Q: What does r2SCAN give for Ca₂Pt₂Cd in Immm, no. 71?
A: The ΔE_hull is 0.0 meV/atom, the cohesive energy per atom is 4.21 eV atom⁻¹, the density of states at the Fermi level is 0.41 per eV per atom, the unenhanced Sommerfeld coefficient γ is 4.80 mJ/(mol K²), the density is 8.69 g/cm^3 and the formation enthalpy with spin-orbit coupling is -0.861 eV atom⁻¹.

Task: estimate the r2SCAN+U+rVV10 result for Fr₂CrI₄ in I4/mmm, no. 139.
Answer: ΔE_hull 21 meV/atom, density of states at the Fermi level 0.11 per eV per atom, unenhanced Sommerfeld coefficient γ 1.82 mJ/(mol K²), density 5.30 g/cm^3 and formation enthalpy with spin-orbit coupling -1.223 eV atom⁻¹

Q: What does r2SCAN give for Zr₆PdIn in I4/mmm, no. 139?
A: The ΔE_hull is 86 meV/atom, the cohesive energy per atom is 5.33 eV atom⁻¹, the density of states at the Fermi level is 0.73 per eV per atom, the unenhanced Sommerfeld coefficient γ is 13.76 mJ/(mol K²) and the density is 7.31 g/cm^3.

Q: What does r2SCAN+rVV10 give for CuAu₂InTe₄ in I-42m, no. 121?
A: The ΔE_hull is 83 meV/atom, the cohesive energy per atom is 3.18 eV atom⁻¹, the density of states at the Fermi level is 0.56 per eV per atom, the unenhanced Sommerfeld coefficient γ is 10.56 mJ/(mol K²), the density is 7.62 g/cm^3 and the formation enthalpy with spin-orbit coupling is -0.120 eV atom⁻¹.

Q: What does r2SCAN+rVV10 give for RbZnSbTe₃ in Cmcm, no. 63?
A: The ΔE_hull is 0.0 meV/atom, the cohesive energy per atom is 2.73 eV atom⁻¹, the density of states at the Fermi level is 0.03 per eV per atom, the unenhanced Sommerfeld coefficient γ is 0.42 mJ/(mol K²), the density is 5.44 g/cm^3 and the formation enthalpy with spin-orbit coupling is -0.586 eV atom⁻¹.

Task: estimate the r2SCAN result for VMnSb in F-43m, no. 216.
Answer: ΔE_hull 69 meV/atom, cohesive energy per atom 3.68 eV atom⁻¹, density of states at the Fermi level 0.43 per eV per atom, unenhanced Sommerfeld coefficient γ 3.03 mJ/(mol K²), density 6.69 g/cm^3 and formation enthalpy with spin-orbit coupling -0.193 eV atom⁻¹

Task: estimate the r2SCAN result for CaMg10Ag2 in Fmmm.
Answer: ΔE_hull 28 meV/atom, cohesive energy per atom 2.00 eV atom⁻¹, density of states at the Fermi level 0.54 per eV per atom, unenhanced Sommerfeld coefficient γ 16.5 mJ/(mol K²) and density 2.82 g/cm^3

Task: estimate the r2SCAN result for WCoNi6 in Fmmm.
Answer: ΔE_hull 79 meV/atom, cohesive energy per atom 5.04 eV atom⁻¹, density of states at the Fermi level 0.75 per eV per atom, unenhanced Sommerfeld coefficient γ 14.16 mJ/(mol K²), density 11.12 g/cm^3 and formation enthalpy with spin-orbit coupling 0.037 eV atom⁻¹

Q: What does r2SCAN give for SrMnNiAs₂ in I-4m2, no. 119?
A: The ΔE_hull is 55 meV/atom, the cohesive energy per atom is 3.86 eV atom⁻¹, the density of states at the Fermi level is 0.47 per eV per atom, the unenhanced Sommerfeld coefficient γ is 5.50 mJ/(mol K²) and the density is 5.89 g/cm^3.

Task: estimate the r2SCAN result for La₂Pd₃Zn₂ in C2/m, no. 12.
Answer: ΔE_hull 90 meV/atom, cohesive energy per atom 3.97 eV atom⁻¹, density of states at the Fermi level 0.57 per eV per atom, unenhanced Sommerfeld coefficient γ 9.45 mJ/(mol K²) and density 8.39 g/cm^3

Q: What does r2SCAN+rVV10 give for Ba2AuBi2 in C2/m?
A: The ΔE_hull is 60 meV/atom, the cohesive energy per atom is 3.60 eV atom⁻¹, the density of states at the Fermi level is 0.07 per eV per atom, the unenhanced Sommerfeld coefficient γ is 0.85 mJ/(mol K²), the density is 8.21 g/cm^3 and the formation enthalpy with spin-orbit coupling is -0.923 eV atom⁻¹.

Task: estimate the r2SCAN result for Co₂Sn₃ in C2/c, no. 15.
Answer: ΔE_hull 138 meV/atom, cohesive energy per atom 3.71 eV atom⁻¹, density of states at the Fermi level 0.33 per eV per atom, unenhanced Sommerfeld coefficient γ 3.90 mJ/(mol K²), density 8.29 g/cm^3 and formation enthalpy with spin-orbit coupling 0.139 eV atom⁻¹

Q: What does r2SCAN give for ZrNi₁₂ in I4/mmm, no. 139?
A: The ΔE_hull is 62 meV/atom, the cohesive energy per atom is 4.81 eV atom⁻¹, the density of states at the Fermi level is 1.22 per eV per atom, the unenhanced Sommerfeld coefficient γ is 37.4 mJ/(mol K²) and the density is 8.87 g/cm^3.

Q: What does r2SCAN give for NbNiRhPt in I-4m2, no. 119?
A: The ΔE_hull is 27 meV/atom, the cohesive energy per atom is 6.09 eV atom⁻¹, the density of states at the Fermi level is 0.79 per eV per atom, the unenhanced Sommerfeld coefficient γ is 7.44 mJ/(mol K²), the density is 13.15 g/cm^3 and the formation enthalpy with spin-orbit coupling is -0.539 eV atom⁻¹.

Q: What does r2SCAN give for kappa-Co₃AlC in Pm-3m, no. 221?
A: The ΔE_hull is 112 meV/atom, the cohesive energy per atom is 5.18 eV atom⁻¹, the density of states at the Fermi level is 0.35 per eV per atom, the unenhanced Sommerfeld coefficient γ is 4.15 mJ/(mol K²) and the density is 6.97 g/cm^3.

When LaNi3Cu2 (Haucke compound, P6/mmm) is measured, the Sommerfeld coefficient is 16.14 mJ/(mol K²) (polycrystal, low-temperature calorimetry).
Task: estimate the r2SCAN result for LaNi3Cu2 in Cmmm.
Answer: ΔE_hull 0.0 meV/atom, cohesive energy per atom 4.50 eV atom⁻¹, density of states at the Fermi level 0.50 per eV per atom, unenhanced Sommerfeld coefficient γ 7.14 mJ/(mol K²) and density 8.48 g/cm^3